DFT results

Task: estimate the PET-OMAD-S (machine-learned potential) result for Ni3In2Se2 [R-3m] (-1.5% biaxial strain in the (11-20) plane).
Answer: lowest optical-branch frequency at the BZ center (negative for an imaginary mode) 82.17 cm⁻¹

Q: What does PET-OMat-S (machine-learned potential) give for ordered Sr0.5Ca0.5O2 [C2, No. 5] (+3% biaxial strain in the (001) plane, other dimensions held)?
A: The lowest optical-branch frequency at the BZ center (negative for an imaginary mode) is 116.7 cm⁻¹.

Task: estimate the DFT (PBEsol) result for ordered GaP0.2Sb0.8 [R3m, No. 160] (remark: metallic, and in good metals electrons carry most of the heat; the lattice part leaves out scattering by electrons, so may be too high).
Answer: lowest optical-branch frequency at the BZ center (negative for an imaginary mode) 33.84 cm⁻¹, orientation-averaged phonon thermal conductivity at room temperature 15.10 W/(m K), lattice thermal conductivity perpendicular to the c axis at room temperature 16.54 W/(m K), lattice thermal conductivity in the c direction at room temperature 12.24 W/(m K) and average lattice thermal conductivity of the isotopically pure crystal at room temperature 15.38 W/(m K)

Task: estimate the HSE06 hybrid DFT result for Na2TlPO4 [I-42m, No. 121] (remark: doubtful).
Answer: lowest optical-branch frequency at the BZ center (negative for an imaginary mode) 17.46 cm⁻¹

Task: estimate the HSE06 hybrid DFT result for CuCo2Al3 [P4/mmm, No. 123].
Answer: lowest optical-branch frequency at the BZ center (negative for an imaginary mode) 129.5 cm⁻¹

Task: estimate the DFT (PBEsol) result for Tl2HSBr [P2_1/m, No. 11] (-1% uniaxial strain along [100]).
Answer: lowest optical-branch frequency at the BZ center (negative for an imaginary mode) 25.29 cm⁻¹, average high-frequency dielectric constant 7.178 and n_avg (long-wavelength limit, mean over directions) 2.679

Q: What does DFT (PBEsol) give for BeMgSi2As4 [I-42m, No. 121]?
A: The lowest optical-branch frequency at the BZ center (negative for an imaginary mode) is 84.15 cm⁻¹.

Q: What does r2SCAN meta-GGA give for Rb2AuH5 [I4mm, No. 107] (+3.6% biaxial strain in the (001) plane, other dimensions held)?
A: The lowest optical-branch frequency at the BZ center (negative for an imaginary mode) is 57.34 cm⁻¹.

Task: estimate the r2SCAN meta-GGA result for Ba3Bi2 [P-3m1, No. 164] (on the lattice of Sr3Bi2).
Answer: lowest optical-branch frequency at the BZ center (negative for an imaginary mode) 53.76 cm⁻¹

Q: What does PET-MAD-S 1.6 (machine-learned potential) give for Rb2SnZn2Te4 [C2/m, No. 12]?
A: The lowest optical-branch frequency at the BZ center (negative for an imaginary mode) is 41.98 cm⁻¹.

Q: What does HSE06+D3(BJ) give for MgCd2Cl6 [C2/m, No. 12]?
A: The lowest optical-branch frequency at the BZ center (negative for an imaginary mode) is 38.94 cm⁻¹.

Task: estimate the HSE06 hybrid DFT result for CuPdP [F-43m, No. 216].
Answer: lowest optical-branch frequency at the BZ center (negative for an imaginary mode) 147.6 cm⁻¹

Task: estimate the rVV10 result for BiY3Se6 [Pm, No. 6].
Answer: lowest optical-branch frequency at the BZ center (negative for an imaginary mode) 44.40 cm⁻¹

Q: What does PET-OMAD-S (machine-learned potential) give for CsBe4As3 [P4/mmm, No. 123]?
A: The lowest optical-branch frequency at the BZ center (negative for an imaginary mode) is 59.68 cm⁻¹, the orientation-averaged phonon thermal conductivity at room temperature is 4.090 W/(m K), the lattice thermal conductivity perpendicular to the c axis at room temperature is 5.454 W/(m K), the lattice thermal conductivity in the c direction at room temperature is 1.363 W/(m K) and the average lattice thermal conductivity of the isotopically pure crystal at room temperature is 4.090 W/(m K).

Q: What does DFT (PBEsol) give for Cs2LiAgThO4 [Cm, No. 8] (on the lattice of Rb2LiAgThO4)?
A: The lowest optical-branch frequency at the BZ center (negative for an imaginary mode) is 54.37 cm⁻¹.

Task: estimate the DFT (PBEsol) result for K2CaMgF6 [Fm-3m, No. 225].
Answer: lowest optical-branch frequency at the BZ center (negative for an imaginary mode) -62.00 cm⁻¹, average high-frequency dielectric constant 2.110, n_avg (long-wavelength limit, mean over directions) 1.453 and n_e − n_o 0.000

Task: estimate the DFT (PBEsol) result for ordered Rb0.5Cs0.25K0.25AgS [C2/m, No. 12] (+2% biaxial strain in the (100) plane, other dimensions held).
Answer: lowest optical-branch frequency at the BZ center (negative for an imaginary mode) 43.71 cm⁻¹

Q: What does DFT (PBEsol) give for ordered MgSi0.5Ge0.5Sb2 [I-4, No. 82]?
A: The lowest optical-branch frequency at the BZ center (negative for an imaginary mode) is 40.13 cm⁻¹.

Q: What does r2SCAN meta-GGA give for half-Heusler HfIrAs [F-43m]?
A: The lowest optical-branch frequency at the BZ center (negative for an imaginary mode) is 174.1 cm⁻¹.

Q: What does r2SCAN meta-GGA give for Mg2Cd3SeTe4 [R3m]?
A: The lowest optical-branch frequency at the BZ center (negative for an imaginary mode) is 22.48 cm⁻¹.

Task: estimate the PET-OMat-S (machine-learned potential) result for PtNi3Ge2 [P4mm, No. 99].
Answer: lowest optical-branch frequency at the BZ center (negative for an imaginary mode) 73.88 cm⁻¹

Task: estimate the DFT (PBEsol) result for SrLa2Hg3 [P4/mmm] (+1.5% shear strain between [100] and [001]).
Answer: lowest optical-branch frequency at the BZ center (negative for an imaginary mode) 40.23 cm⁻¹

Task: estimate the DFT (PBEsol) result for ordered Cu2ZnSnSe3.5S0.5 [P1, No. 1].
Answer: lowest optical-branch frequency at the BZ center (negative for an imaginary mode) 39.86 cm⁻¹

Q: What does DFT (PBEsol) give for PtAu3In2 [C2/m, No. 12]?
A: The lowest optical-branch frequency at the BZ center (negative for an imaginary mode) is 32.32 cm⁻¹.